First-principles data

r2SCAN+rVV10 gives LuBiCl6 [C2] a vibrational free energy (50 K) of 25 meV/atom, a vibrational free energy (100 K) of 18 meV/atom, a vibrational free energy (200 K) of -7 meV/atom, a vibrational free energy (298 K) of -44 meV/atom, a vibrational free energy (600 K) of -201 meV/atom and a vibrational free energy (1000 K) of -467 meV/atom.
r²SCAN gives GdNbO4 [P2/c] an elastic constant (C46) of -5.9 GPa.
r²SCAN predicts that aluminum-site beryllium in amorphous Al$_2$O$_3$ (averaged over sites, E$_F$ = E$_{VBM}$, μ_Be from hcp Be and μ_Al from fcc Al) (remark: the same calculation in HSE06 failed its lab check; a learned potential made the glass) has a formation energy (charge 0) of 3.23 eV and a formation energy (charge -1) of 3.50 eV.
r2SCAN+rVV10 gives CsK4CuSb2 [R-3m] a quadrupole coupling size (Cu) of 42.6 MHz, a highest NQR line (Cu) of 21.3 MHz, a field gradient Vzz (Sb) of 1.15 ×10²¹ V/m², a field gradient's asymmetry (Sb) of 0.00, a quadrupole coupling size (Sb) of 15.1 MHz and a highest NQR line (Sb) of 4.52 MHz.
r²SCAN gives orthorhombic YMoRu [Imma] a nearest neighbours (Mo–Mo) of 2.60 Å, a nearest neighbours (Mo–Ru) of 2.69 Å and a nearest neighbours (Y–Mo) of 3.09 Å.
r²SCAN gives orthorhombic YRh$_2$B$_2$ [Fddd] a states at the Fermi level per eV per atom of its element (Y 4d) of 0.60, a states at the Fermi level per eV per atom of its element (Rh 4d) of 0.34 and a states at the Fermi level per eV per atom of its element (B 2p) of 0.24.
r2SCAN+rVV10 gives tetragonal Cs$_2$AmCl$_6$ [I4/mmm] a mean electron effective mass of 5.40 m_e.
PBEsol gives monoclinic Ti$_2$NbMo$_5$ [C2/m] a lowest optical phonon at the zone centre (negative if imaginary) of 159.0 cm⁻¹, an electron-phonon coupling constant λ of 0.563 and an electrons' mean free path at 300 K of 5.986 nm.
HSE06 predicts that monoclinic RbKAgBr$_3$ [P2$_1$/m] has a calculated band gap of 3.78 eV.
r²SCAN predicts that monoclinic Sb$_3$O$_4$Cl [P2/c] has a mean on site force constant (Sb) of 266 N/m, a mean on site force constant (O) of 186 N/m and a mean on site force constant (Cl) of 36 N/m.
r²SCAN gives YN [P63/mmc] a vibrational free energy (50 K) of 58 meV/atom, a vibrational free energy (100 K) of 56 meV/atom, a vibrational free energy (200 K) of 47 meV/atom, a vibrational free energy (298 K) of 29 meV/atom, a vibrational free energy (600 K) of -62 meV/atom and a vibrational free energy (1000 K) of -241 meV/atom.
r²SCAN predicts that orthorhombic Sr$_3$Cu$_4$Ga$_4$ [Immm] has an interband ε2 (0.5 eV) of 65, an interband ε2 (0.75 eV) of 44, an interband ε2 (1 eV) of 41, an interband ε2 (1.25 eV) of 29, an interband ε2 (1.5 eV) of 20 and an interband ε2 (2 eV) of 9.7.